According to r²SCAN+U shifted to the HSE06 gap, monoclinic K2Mn3F8 (C2/m) has a threshold energy for direct absorption of 1 per micrometer of 5.90 eV, a calculated excess of the optical onset over the energy gap of 1.56 eV, a threshold energy for direct absorption of 10 per micrometer of 8.50 eV, an absorption coefficient at 589 nm from direct transitions of 0.00 per μm and a limiting efficiency of a 0.5-micrometre-thick solar cell based on the direct absorption spectrum of 0.0 %.
At the r²SCAN+rVV10 shifted to the HSE06 gap level, orthorhombic SrGa2Se2S2 (Cccm) shows a threshold energy for direct absorption of 1 per micrometer of 4.06 eV, a calculated excess of the optical onset over the energy gap of 0.83 eV, a threshold energy for direct absorption of 10 per micrometer of 4.21 eV, an absorption coefficient at 589 nm from direct transitions of 0.00 per μm and a limiting efficiency of a 0.5-micrometre-thick solar cell based on the direct absorption spectrum of 0.0 %.
According to r²SCAN shifted to the HSE06 gap + spin-orbit coupling, triclinic Na5Bi(P2O7)2 (P-1) has a threshold energy for direct absorption of 1 per micrometer of 5.17 eV, a calculated excess of the optical onset over the energy gap of 0.02 eV, a threshold energy for direct absorption of 10 per micrometer of 5.31 eV, an absorption coefficient at 589 nm from direct transitions of 0.00 per μm and a limiting efficiency of a 0.5-micrometre-thick solar cell based on the direct absorption spectrum of 0.0 %.
At the r²SCAN shifted to the HSE06 gap level, Ba4O3F2 (C2/m) shows a threshold energy for direct absorption of 1 per micrometer of 4.53 eV, a calculated excess of the optical onset over the energy gap of 0.33 eV, a threshold energy for direct absorption of 10 per micrometer of 5.07 eV, an absorption coefficient at 589 nm from direct transitions of 0.00 per μm and a limiting efficiency of a 0.5-micrometre-thick solar cell based on the direct absorption spectrum of 0.0 %.
At the r²SCAN shifted to the HSE06 gap level, monoclinic Na2HfSi4O11 (C2/c) shows a threshold energy for direct absorption of 1 per micrometer of 7.46 eV, a calculated excess of the optical onset over the energy gap of 1.01 eV, a threshold energy for direct absorption of 10 per micrometer of 7.84 eV, an absorption coefficient at 589 nm from direct transitions of 0.00 per μm and a limiting efficiency of a 0.5-micrometre-thick solar cell based on the direct absorption spectrum of 0.0 %.
At the r²SCAN+U shifted to the HSE06 gap level, triclinic KMnHP3O10 (P-1) shows a threshold energy for direct absorption of 1 per micrometer of 3.17 eV, a calculated excess of the optical onset over the energy gap of 0.05 eV, an absorption coefficient at 589 nm from direct transitions of 0.00 per μm and a limiting efficiency of a 0.5-micrometre-thick solar cell based on the direct absorption spectrum of 2.9 %.
According to r²SCAN+rVV10 shifted to the HSE06 gap, CaAgCl3 (C2/m) has a threshold energy for direct absorption of 1 per micrometer of 4.91 eV, a calculated excess of the optical onset over the energy gap of 0.24 eV, a threshold energy for direct absorption of 10 per micrometer of 5.40 eV, an absorption coefficient at 589 nm from direct transitions of 0.00 per μm and a limiting efficiency of a 0.5-micrometre-thick solar cell based on the direct absorption spectrum of 0.0 %.
At the r²SCAN+rVV10 shifted to the HSE06 gap level, triclinic C8H24N4O20P4 (P-1) shows a threshold energy for direct absorption of 1 per micrometer of 7.33 eV, a calculated excess of the optical onset over the energy gap of 0.32 eV, a threshold energy for direct absorption of 10 per micrometer of 8.16 eV, an absorption coefficient at 589 nm from direct transitions of 0.00 per μm and a limiting efficiency of a 0.5-micrometre-thick solar cell based on the direct absorption spectrum of 0.0 %.
According to r²SCAN shifted to the HSE06 gap, wollastonite (CaSiO3) (P-1) has a threshold energy for direct absorption of 1 per micrometer of 7.23 eV, a calculated excess of the optical onset over the energy gap of 0.56 eV, a threshold energy for direct absorption of 10 per micrometer of 8.18 eV, an absorption coefficient at 589 nm from direct transitions of 0.00 per μm and a limiting efficiency of a 0.5-micrometre-thick solar cell based on the direct absorption spectrum of 0.0 %.
At the r²SCAN+rVV10 shifted to the HSE06 gap level, trigonal Fr2PuCl6 (P-3m1) shows a threshold energy for direct absorption of 1 per micrometer of 2.91 eV, a calculated excess of the optical onset over the energy gap of 0.05 eV, a threshold energy for direct absorption of 10 per micrometer of 4.01 eV, an absorption coefficient at 589 nm from direct transitions of 0.00 per μm and a limiting efficiency of a 0.5-micrometre-thick solar cell based on the direct absorption spectrum of 2.3 %.
At the r²SCAN+U+rVV10 shifted to the HSE06 gap level, tetragonal MoO(AsO4) (P4/n) shows a threshold energy for direct absorption of 1 per micrometer of 2.88 eV, a calculated excess of the optical onset over the energy gap of 0.07 eV, a threshold energy for direct absorption of 10 per micrometer of 4.58 eV, an absorption coefficient at 589 nm from direct transitions of 0.00 per μm and a limiting efficiency of a 0.5-micrometre-thick solar cell based on the direct absorption spectrum of 5.9 %.